Simulation summary

crystal; method; result
cubic FeCo (110)/cubic BaZrO3 (100) interface; r²SCAN+rVV10; "shortest interatomic distance across the interface 1.95 Å; dipole potential step across the interface 1.75 eV"
hexagonal Cr2AlC (0001)/rhombohedral InSe (0001) interface; r²SCAN+rVV10; "shortest interatomic distance across the interface 2.30 Å; dipole potential step across the interface -0.50 eV"
monoclinic Ta2Se3 (10-1)/rhombohedral NaInSe2 (11-20) interface; r²SCAN+rVV10; "shortest interatomic distance across the interface 2.85 Å; dipole potential step across the interface 0.215 eV"
Fm-3m PbTe(100) on Cmcm CaPtO3(001); r²SCAN+rVV10; shortest interatomic distance across the interface 2.19 Å
fcc Pt (110)/CsCl-type TlCl (110) interface, fit 2; r²SCAN+rVV10; "shortest interatomic distance across the interface 2.37 Å; dipole potential step across the interface 1.02 eV"
orthorhombic NbB (001)/cubic CaO (100) interface; r²SCAN+rVV10; "shortest interatomic distance across the interface 2.12 Å; dipole potential step across the interface 2.19 eV"
orthorhombic V3B4 (001)/cubic BaZrO3 (100) interface; r²SCAN+rVV10; "shortest interatomic distance across the interface 1.97 Å; dipole potential step across the interface 0.641 eV"
hexagonal VB2 (10-11)/tetragonal CuAlS2 (101) interface; r²SCAN+rVV10; "shortest interatomic distance across the interface 1.91 Å; dipole potential step across the interface 0.0116 eV"
Fm-3m Ba2MgWO6(100) on Cmc21 SrBi2Ta2O9(100); r²SCAN+rVV10; "shortest interatomic distance across the interface 2.13 Å; dipole potential step across the interface -3.80 eV"
hexagonal LaCu2 (0001)/rock-salt KF (100) interface, fit 2; r²SCAN+rVV10; "shortest interatomic distance across the interface 2.25 Å; dipole potential step across the interface 2.10 eV"
cubic NbN (100)/cubic GaP (110) interface; r²SCAN+rVV10; "shortest interatomic distance across the interface 2.58 Å; dipole potential step across the interface -1.85 eV"
tetragonal TiAl (101)/orthorhombic AlInN2 (010) [wurtzite (10-10)] interface; r²SCAN+rVV10; "shortest interatomic distance across the interface 1.86 Å; dipole potential step across the interface 0.23 eV"